Calculations on rhombohedral S₃SbTl₃ (No. 160) with r2SCAN yield a density of 6.79 g/cc and a cohesive energy Ec of 2.94 eV per atom.
Calculations on orthorhombic ClFeHO (No. 26) with PBE yield a density of 3.23 g/cc, a ΔE vs. competing phases of 98 meV/atom and a cohesive energy Ec of 3.79 eV per atom.